Simulation summary

With r²SCAN and r²SCAN+rVV10, we obtain for CdZn4Te5 [P3m1] a static dielectric constant ε0 of 10.